compound	space group	theory	band centre from the Fermi level (filled shells, As 4p) [eV]
Ba₄AlAs₄	P4₂/nmc, No. 137	r2SCAN+rVV10	-1.10